DFT results

compound; space group; theory; remark; result
Ta2PtAl3; P63/mmc; HSEsol+SOC; -; cell volume V (12 atoms) 180.9 Å³
zinc-blende SiGe; -; optB88-vdW; -; "cell volume V (8 atoms) 177.4 Å³; volume per atom 22.17 Å³"
Co6Al; R-3; DFT (PBEsol); -; cell volume V (hexagonal axes, Z = 3) 228.2 Å³
ThSe2; Fm-3m; DFT (r2SCAN); -; cell volume V (Z = 4) 341.4 Å³
CaPtCu4; P-6m2; TM; -; "cell volume V 90.68 Å³; number of atoms in the cell 6"
FePt2Co; Pmmm; vdW-DF-cx; -; "cell volume V 53.55 Å³; number of formula units Z 1"
cadmium dichloride (CdCl2); R-3m; r2SCAN+rVV10; -; "cell volume V (hexagonal axes) 222.0 Å³; number of formula units Z 3"
zirconium titanate (ZrTiO4); P21/m; DFT (PBE); -; "cell volume V 133.9 Å³; number of atoms in the cell 12"
CaCuOBr; R-3m; DFT (r2SCAN); -; cell volume V (hexagonal axes, 24 atoms) 509.5 Å³
TlSe-type thallium indium sulfide; -; DFT (PBEsol); -; cell volume V (16 atoms) 396.2 Å³
PdNiBr6; R-3; DFT (r2SCAN); not the ground state; cell volume V (hexagonal axes, Z = 3) 597.7 Å³
CaTaNb2O6; Amm2; CHGNet 0.3.0 (machine-learned potential); -; "cell volume V 241.8 Å³; number of atoms in the cell 20"
Ca2MnN3; P-1; DFT (r2SCAN); -; "cell volume V 160.7 Å³; number of formula units Z 2; volume per atom 13.39 Å³"
MoReTe4; P21/m; rev-vdW-DF2; -; "cell volume V 306.7 Å³; number of formula units Z 2"
Ag3NbS4; P-43m; r2SCAN+rVV10; -; cell volume V (Z = 1) 214.7 Å³
BaCdSe2O6; R-3; DFT (PBEsol); -; cell volume V (hexagonal axes, Z = 3) 485.4 Å³